Simulation summary

| compound | space group | theory | Ca 3d PDOS at E_F (states/eV/Ca atom) | Ni 3d PDOS at E_F (states/eV/Ni atom) | Si 3p PDOS at E_F (states/eV/Si atom) | B 2p PDOS at E_F (states/eV/B atom) |
|---|---|---|---|---|---|---|
| Ca₂Ni₆SiB | R3̄m, no. 166 | r2SCAN | 0.20 | 0.43 | 0.31 | 0.44 |